Computed values

DFT (PBEsol) run on In2GaN3 [P-3m1], +3% biaxial strain in the (0001) plane (remark: doubtful: the gap is so narrow that the bands may be crossed or inverted) finished: theoretical band gap E_g = 0.04 eV